formula & space group & case & theory & remark & surface electron affinity [eV] \\
\hline
LiTaO$_3$ & Pnma, no. 62 & (010) surface plane, terminated by half a layer of Li, with O beneath, from the bulk band edges & HSE06 hybrid DFT & - & 2.11 \\
Ba3Si2B6O16 & P-1 & (010) surface, ending in Ba over O, from the bulk band edges & HSE06 hybrid DFT & - & -1.34 \\
AgMn(PO4)2 & C2/m & (001) surface, ending in half a plane of Ag over O, from the bulk band edges & HSE06 hybrid DFT & - & 5.49 \\
Y$_2$NiMnO$_6$ & P2$_1$/c, no. 14 & (010) surface plane, O-terminated, with O and Y beneath, from the bulk band edges & r2SCAN+U & - & 4.22 \\
ScAl3C3 & P63/mmc & (0001) surface, ending in half a plane of Sc over C, from the bulk band edges & r2SCAN meta-GGA & - & 1.52 \\
B-type Er$_2$SiO$_5$ & - & (20-1) surface plane, O-terminated, with O beneath, from the bulk band edges & r2SCAN meta-GGA & 4f levels left out & 1.41 \\
HoWB4 & Pbam & (211) surface, ending in HoWB4 over HoWB4, from the bulk band edges & r2SCAN meta-GGA & 4f levels left out & 4.07 \\
ScBiO$_3$ & P2$_1$/c, no. 14 & (100) surface plane, t$_{film}$ = 13.0 Å & DFT (PBEsol) & - & 2.95 \\
Pb(AsF6)F & P-1 & (-131) surface, ending in half a plane of F over half a plane of As2F10, 2 F, Pb, Pb, half a plane of F and As2F10, from the bulk band edges & HSE06 hybrid DFT & - & 4.02 \\
Ca$_2$B$_2$O$_5$ & P2$_1$2$_1$2$_1$, no. 19 & (102) surface plane, terminated by O (out of CaBO$_2$), with Ca (out of CaO), BO, O (out of CaO), CaBO (out of CaBO$_2$) and CaO$_2$ beneath, from the bulk band edges & HSE06 hybrid DFT & - & -0.04 \\
Y3MnGaS7 & P63 & (10-10) surface, ending in half a plane of Mn over S, from the bulk band edges & r2SCAN meta-GGA & - & 3.20 \\
LaYO$_3$ & Imma, no. 74 & (120) surface plane, O-terminated, with LaYO beneath, from the bulk band edges & r2SCAN meta-GGA & - & 0.52 \\